| formula | space group | theory | result |
|---|---|---|---|
| TaNb2Sn | Ama2, #40 | DFT-r2SCAN | electric field gradient (EFG) Vzz at tantalum nuclei -3.79 ×10²¹ V/m²; quadrupole asymmetry parameter for tantalum 0.83; Ta quadrupolar coupling constant CQ (absolute value) 291 MHz; highest NQR transition frequency for Ta 57.7 MHz; electric field gradient (EFG) Vzz at tin nuclei -1.50 ×10²¹ V/m²; quadrupole asymmetry parameter for tin 0.20 |
| Tb2Co2Al | Immm | DFT-r2SCAN | electric field gradient (EFG) Vzz at cobalt nuclei 1.04 ×10²¹ V/m²; quadrupole asymmetry parameter for cobalt 0.93; Co quadrupolar coupling constant CQ (absolute value) 10.6 MHz; highest NQR transition frequency for Co 2.06 MHz; electric field gradient (EFG) Vzz at aluminum nuclei 2.25 ×10²¹ V/m²; quadrupole asymmetry parameter for aluminum 0.80 |